r2SCAN+rVV10 gives Ba2Bi4Pd3Rh in P-4m2 a mean Bader atomic volume of barium of 26.9 Å^3, a mean Bader atomic volume of rhodium of 23.2 Å^3, a mean Bader atomic volume of palladium of 23.2 Å^3 and a mean Bader atomic volume of bismuth of 27.8 Å^3. r2SCAN, Reuss's bound at 300 K predicts that CoFeGa in P-3m1 has a r2SCAN Reuss-averaged bulk modulus at 300 K of 152.2 GPa. DFT (r2SCAN) gives Fe2OS2Sr in Pmmn a phonon cut-off frequency ν_max of 647 cm-1, a phonon band center of 228 cm-1, a TD derived from the average phonon frequency of 437 K, a width of the largest phonon bandgap of 114 cm-1, a zero-point vibrational energy of 42.4 meV atom⁻¹ and a cV(298 K) of 0.474 J g⁻¹ K⁻¹. DFT (r2SCAN) gives AlGa5Zn6 in C2/m a bulk modulus of 75 GPa. r2SCAN+U gives NiSnO3 (nickel(II) stannate) in R-3 a largest local moment of 1.71 Bohr magnetons, a net magnetization of 0.00 T and a FM stabilisation energy against the most favourable competing order of -2 meV per magnetic atom. r2SCAN + SOC gives SrCuTeF in P4/nmm a spin splitting ΔEVB of 0.00 meV, a spin-splitting coefficient αVB of 0.00 eV Å, a spin splitting of the conduction band of 0.00 meV and a conduction-band spin-splitting constant α of 0.00 eV Å. r2SCAN+rVV10 gives F6NNbO in I2_13 a theoretical density of 3.23 g/cm3 and an atomisation energy per atom of 4.67 eV/atom. r2SCAN+rVV10 predicts that Ca4I5Sb in C2/m has a ΔE_hull of 6 meV atom⁻¹, an atomisation energy per atom of 3.61 eV/atom, a theoretical density of 4.02 g/cm3 and a SOC-corrected formation energy of -1.700 eV/atom.